Simulation summary

Calculations on anorpiment (As2S3) in P-1 with r2SCAN+rVV10 shifted to the HSE06 gap yield a refractive index (589 nm, nearly ⊥ ab plane) of 2.62, a n(589 nm) at 6° from the b axis of 2.81 and a real part of the refractive index at 589 nm with the electric field 6° off the a axis of 2.85.
Calculations on a Ni2Si (100) (Pnma)/Te (10-10) (P3_121) stack with r2SCAN+rVV10 yield a minimum distance across the interface d_min of 2.46 Å and a potential step due to the interface dipole of 0.00 eV.
With r2SCAN+D3(BJ), we obtain for ordered Zr0.5Ti0.5SeS in P2/m an average nearest-neighbor distance around Se (CN = 3) of 2.628 Å.
Calculations on CeSi5 in Immm with r2SCAN meta-GGA yield a ρλ figure of merit along the worst transport axis of 17.8 ×10⁻¹⁶ Ω m² and a transport spin polarization Pt of -18 %.
With r2SCAN with HSE06 band edges, we obtain for V_B in Sr6CaHf(BO3)6 in R-3 (growth conditions giving the lowest defect formation energy) (remark: further charges may be stable) a defect formation energy with EF halfway between the VBM and CBM of 2.30 eV.
With r2SCAN+SOC, we obtain for the (100) facet of HfPd2Au6 in C2/m (film 11.7 angstroms in thickness) a work function Φ of 4.7 eV.
Calculations on Na3Sn2Cl7 in Cmc21 with r2SCAN+rVV10 yield an average volume per atom of 26 Å3/atom.
Calculations on CsPb2GaCl8 in P-1 with r2SCAN+rVV10 yield a calculated minimum direct energy gap of 3.80 eV and a calculated electronic band gap Eg with SOC included of 3.47 eV.
Calculations on BaLa2O2F4 in I4/mmm with r2SCAN, at 300 K with vibrations yield a r2SCAN volume at 300 K including vibrational effects of 17.46 Å3/atom.
Calculations on Ca2MgZn3Al4 in P-4m2 with r2SCAN meta-GGA yield a bulk modulus B0 of 60 GPa.
Calculations on SrPtGeO5 in C2/c with r2SCAN meta-GGA yield a ΔE(VB1–VB2) of 1.21 eV.
Calculations on C23H16O in P-1 with r2SCAN+rVV10 yield a calculated minimum direct energy gap of 2.54 eV.
With r2SCAN+rVV10, we obtain for a Zn3P2 (100) (P4_2/nmc)/CuGaSe2 (110) (I-42d) stack a work of interfacial separation of 1.36 J/m^2, a minimum distance across the interface d_min of 2.25 Å and a potential step due to the interface dipole of -0.122 eV.
With r2SCAN meta-GGA, we obtain for Cu_Ti in ramsdellite TiO2 in Pnma (site fraction 1/8) an energy of substitution of 9.9 eV.
Calculations on C16H10ClN3O2Zn in P2_1/m with r2SCAN+rVV10 yield a ratio of bulk to shear moduli (K/G) of 2.49, a P-wave velocity VP of 4.53 km/s, a shear-wave speed cs of 2.32 km/s, an average sound velocity of 2.59 km/s, a TD of 359 K and a lower limit of lattice thermal conductivity of 1.1 W/(m K).
Calculations on a film with its surfaces parallel to the (110) planes of Mg3Ir2Ag (roughly 11 angstroms thick, using the ordered phase's crystallographic axes, outermost silver atoms replaced by copper) with r2SCAN meta-GGA yield a DOS within ~0.2 eV of EF of 0.381 states/eV per atom.
With r2SCAN meta-GGA, we obtain for Rb2TlMgF5 in Immm an average volume per atom of 18 Å3/atom.
Calculations on VTlH in Pmm2 with r2SCAN meta-GGA yield a density ρ of 9.25 g/cm3, an energy relative to competing phases of 40 meV/atom, a cohesive energy of 3.18 eV per atom and a density of states at the Fermi level of 0.27 per eV per atom.
Calculations on n-type carriers in Sc2SiS in R-3m with r2SCAN + SOC (remark: The undoped crystal's own electrons and holes change the coefficient by 10 μV/K or more up to 10²¹ per cm³ at 300 K, up to 10²¹ at 600 K and up to 10²¹ at 900 K, and the second set's often at heavier doping and lower temperature too. Those values hang on the overlap, and on giving electrons and holes the same relaxation time. r2SCAN can close a real gap. HSE06 gives these bands no gap) yield a thermoelectric power at 900 K and a carrier density of 1e+18 cm⁻³ of -16 μV/K, a thermoelectric power at 900 K and a carrier density of 1e+19 cm⁻³ of -16 μV/K, a thermoelectric power at 900 K and a carrier density of 1e+20 cm⁻³ of -17 μV/K and a thermoelectric power at 900 K and a carrier density of 1e+21 cm⁻³ of -20 μV/K.
Calculations on Sc8SnPb3N2 in Amm2 with r2SCAN meta-GGA yield a DOS within ~0.4 eV of EF of 0.624 states/eV per atom.
With r2SCAN meta-GGA, we obtain for CePt2GaSi in P4/nmm a gallium 4s occupation number per atom of 1.1, an occupied Ga 4s band centre relative to EF of -6.69 eV, a gallium 4p occupation number per atom of 2.1, an occupied Ga 4p band centre relative to EF of -3.24 eV, a silicon 3p occupation number per atom of 2.8 and an occupied Si 3p band centre relative to EF of -4.14 eV.
Calculations on AgGaGeSe4 in I-4 with r2SCAN+rVV10 yield an Ag root mean square displacement (1D RMSD) at 0 K of 0.052 Å, a Ga root mean square displacement (1D RMSD) at 0 K of 0.045 Å, a Ge root mean square displacement (1D RMSD) at 0 K of 0.043 Å and a Se root mean square displacement (1D RMSD) at 0 K of 0.046 Å.
Calculations on MgCrO3 in Pnma with HSE06 hybrid DFT yield a largest unsigned sphere-projected magnetic moment among chromium sites of 1.73 μ_B.
With r2SCAN+rVV10, we obtain for SrPdSnSb in Cmcm a 400–700 nm absorption cross section per volume of a sphere in water in the small-particle limit of 23 μm²/μm³ and a 700–1350 nm absorption cross section per volume of a sphere in water in the small-particle limit of 7.3 μm²/μm³.